| Compound | Space group | Functional | Remark | Total magnetic moment per formula unit [μB] |
|---|---|---|---|---|
| Tl$_7$TcP$_8$O$_{16}$F$_{16}$ | C2/m | r²SCAN+rVV10 | the magnetic order is undecided | 4.04 |
| triiron tetraselenide (Fe$_3$Se$_4$) | Pmm2 | PBE | - | 0.00 |
| NbRh$_2$Fe | P4/mmm | MS1 | other calculations of this phase find no net moment | 3.38 |
| Sc4BeB3O2 | P-6m2 | r²SCAN | - | 0.00 |
| LiFeSn$_2$O$_6$ | R3 | PBEsol | another spin order may be lower | 5.0 |
| CoCu | P-3m1 | HSE06 | other calculations of this phase find no net moment | 1.99 |
| EuMg$_2$Si$_2$ | Fmmm | BEEF-vdW | another spin order may be lower | 7.14 |
| TaFeCoNi | Pmmm | r²SCAN | - | 1.90 |
| Sc10C5Sb4HF | P-3m1 | r²SCAN | - | 0.00 |
| Zr$_2$Co | I4/mcm | r²SCAN+rVV10 | in its own antiferromagnetic order | 0.00 |
| CaCdGe$_2$O$_6$ | R3 | r²SCAN | - | 0.00 |
| Li7FeTa8O24 | P1 | HSEsol | the magnetic order is undecided | 0.00 |
| Mg2Pd4SnSi | P4/mmm | r²SCAN | - | 0.00 |
| MnCoSi | Pnma | r²SCAN+rVV10 | - | 3.68 |
| cobalt(III) fluoride (CoF$_3$) | C222$_1$ | r²SCANh | - | 0.00 |
| Nb3Co3C | Fd-3m | PBE | - | 1.4 |
| lead(II) fluoride (PbF$_2$) | Fm$\bar{3}$m | r²SCAN | - | 0.00 |
| FeCo$_2$Mn | P4mm | revPBE | doubtful; another spin order may be lower | 3.09 |
| Ag$_2$MnSnSe$_4$ | I$\bar{4}$2m | PBE | - | 0.00 |
| Ag$_2$HgGeSe$_4$ | I$\bar{4}$2m | r²SCAN | - | 0.00 |
| tungsten disulphide (WS$_2$) | P31m | PBE | - | 0.00 |
| In$_5$Bi$_3$ | I4/mcm | r²SCAN+rVV10 | - | 0.00 |
| hexagonal diiron phosphide | - | MS2 | in its own antiferromagnetic order | 0.00 |
| Tc3Mn3Sn2 | Amm2 | r²SCAN | the magnetic order is undecided | 0.00 |